{"compound": "O12 Po1 Sc6", "space_group": "R-3, No. 148", "method": "r²SCAN", "m* of holes parallel to the (001) plane [m_0]": 5.2, "m*h,∥c [m_0]": 1.5}
{"compound": "Mn1 O6 Sc2 Ti1", "space_group": "R3, No. 146", "method": "r2SCAN+U", "m* of holes parallel to the (001) plane [m_0]": 18}
{"compound": "In1 O6 Ru1 Sb1", "space_group": "P42nm, No. 102", "method": "r²SCAN", "m* of holes parallel to the (001) plane [m_0]": 7.5, "m*h,∥c [m_0]": 1.2}
{"compound": "Au1 Hg1 Se1", "space_group": "C2/m, No. 12", "method": "r2SCAN+rVV10", "hole eff. mass (b direction) [m_0]": 0.17, "hole effective mass at 2 degrees from the crystallographic a direction [m_0]": 0.35, "hole effective mass at 2° from the c* axis [m_0]": 12}